Simulation summary

Task: estimate the r²SCAN result for LiGaTi2O6 (space group Cm) (temperature: 500, phases: crystal).
Answer: volume of the crystal at 500 K, by ab initio dynamics 10.91 Å³ per atom